Computed values

Formula & Symmetry & Theory & Result \\
\hline
Co$_{3}$NiSi$_{4}$ & R3 & PET-OMat-S (machine-learned potential) & volume of the conventional unit cell (hexagonal axes, 24 atoms) 262.9 Å³; volume per atom 10.95 Å³ \\
Ga$_{3}$PAsSb & P3m1 & DFT (LDA) & volume of the conventional unit cell (Z = 1) 139.0 Å³ \\
β-NaFeO2-type MgSnN$_{2}$ & - & r2SCANh & volume of the conventional unit cell 221.0 Å³; number of formula units Z 4 \\
Cu$_{5}$Fe$_{3}$O$_{6}$Cl$_{2}$ & I$\bar{4}$3m & DFT-r2SCAN & volume of the conventional unit cell 823.0 Å³; number of formula units Z 4 \\
ZrTi$_{3}$N$_{4}$ & R$\bar{3}$m & DFT-PBE & volume of the conventional unit cell (hexagonal axes) 245.2 Å³; number of formula units Z 3; volume per atom 10.22 Å³ \\
CuIn$_{2}$PSe$_{2}$ & I$\bar{4}$m2 & r2SCANh & volume of the conventional unit cell 298.3 Å³; number of atoms in the cell 12; volume per atom 24.86 Å³ \\
MgZnS$_{2}$ & P3m1 & DFT-r2SCAN & volume of the conventional unit cell 84.52 Å³; number of atoms in the cell 4; volume per atom 21.13 Å³ \\
Ba$_{4}$Cd & I4/mmm & DFT-r2SCAN & volume of the conventional unit cell (10 atoms) 554.7 Å³; volume per atom 55.47 Å³ \\
HfSn5N8 & I-4 & DFT-PBEsol & volume of the conventional unit cell (Z = 2) 418.8 Å³; volume per atom 14.96 Å³ \\
HfMnB$_{4}$ & Pbam & DFT-r2SCAN & volume of the conventional unit cell (24 atoms) 210.0 Å³ \\
Ga$_{4}$Cr$_{5}$Se$_{12}$ & P2/m & r2SCAN+rVV10 & volume of the conventional unit cell 466.8 Å³; number of formula units Z 1; volume per atom 22.23 Å³ \\
HfPdCu & P4/mmm & optPBE-vdW & volume of the conventional unit cell 98.08 Å³; number of atoms in the cell 6 \\
MgCrAs & P4/nmm & DFT-r2SCAN & volume of the conventional unit cell (Z = 2) 117.3 Å³ \\
Ti$_{4}$TaB$_{4}$N$_{3}$ & P$\bar{3}$m1 & DFT-PBEsol & volume of the conventional unit cell (Z = 1) 108.2 Å³ \\
Be$_{2}$GeSiN$_{4}$ & I$\bar{4}$ & DFT-r2SCAN & volume of the conventional unit cell (16 atoms) 140.5 Å³ \\
CaSn$_{2}$Sb & P4/mmm & r2SCAN+rVV10 & volume of the conventional unit cell (4 atoms) 106.8 Å³ \\